1. rocksalt SnTe: MS-B86bl energy relative to the I4/mmm phase -66.39 meV per atom
2. HfTiGe (space group P-62m): r2SCAN meta-GGA average Bader volume of Hf 16.7 Å^3, average Bader volume of Ti 12.3 Å^3, average Bader volume of Ge 23.9 Å^3
3. Rh2HfGe (space group Cmcm): r2SCAN meta-GGA reflectance (λ = 450 nm) 46 %, reflectance (λ = 550 nm) 43 %, reflectance (λ = 633 nm) 46 %, reflectance (λ = 650 nm) 47 %
4. MoMnB2 (space group No. 38): r2SCAN meta-GGA reflectance (λ = 450 nm) 54 %, reflectance (λ = 550 nm) 58 %, reflectance (λ = 633 nm) 57 %, reflectance (λ = 650 nm) 57 %